DFT results

| Crystal | Space group | Case | Method | Remark | Result |
|---|---|---|---|---|---|
| rhombohedral Hf2Ru3Sb2 | R3m, #160 | - | r2SCAN | - | hole mass (in the ab plane) 0.41 m_e; hole mass (along c) 0.36 m_e |
| triclinic Ca4TiN4 | P-1, #2 | antisite calcium on the titanium sublattice (Ca(Ti)) | r2SCAN with HSE06 band edges | further charges may be stable | unpaired electrons (charge +3) 1; unpaired electrons (charge +2) 2; unpaired electrons (charge -1) 1; unpaired electrons (charge -2) 0.00 |
| monoclinic MnPuCl6 | C2/m, #12 | - | r2SCAN+U+rVV10 | - | electrons per atom (filled shells, Mn 3d) 5.2; band centre from the valence band top (filled shells, Mn 3d) -2.88 eV; electrons per atom (filled shells, Pu 6d) 2.2; electrons per atom (filled shells, Pu 5f) 4.9; band centre from the valence band top (filled shells, Pu 5f) -1.36 eV; electrons per atom (filled shells, Cl 3p) 5.4 |
| orthorhombic Na2PdAuIn4 | Amm2, #38 | - | r2SCAN | - | colour CIELAB (L*) 83; colour CIELAB (a*) 1; colour CIELAB (b*) 2; colour CIELAB (C*) 2 |